First-principles data

* CoAl (110) on a ReB2 (10−10) substrate: r2SCAN+rVV10 W_sep 4.34 J/m2, adhesion energy Wad (capped at twice the metal's surface energy) 4.34 J/m2, contact angle 51 deg, metal–substrate distance 1.85 Å
* cubic Y2O3 (Ia-3), complex of N substituting for O and Ge substituting for Y: HSE06 charge-state transition level (4+/3+) referenced to the VBM 1.28 eV, charge-state transition level (4+/3+) under the CBM 4.38 eV, charge-state transition level (3+/1+) referenced to the VBM 1.85 eV, charge-state transition level (3+/1+) under the CBM 3.80 eV, charge-state transition level (1+/0) referenced to the VBM 2.09 eV, charge-state transition level (1+/0) under the CBM 3.56 eV